DFT results

- PbCd3Se2S2 [No. 8]: PET-MAD-S 1.6 (machine-learned potential) unit cell volume (16 atoms) 446.3 Å³, volume per atom 27.89 Å³
- Si3As4 [No. 215]: r²SCAN unit cell volume (7 atoms) 151.3 Å³, volume per atom 21.61 Å³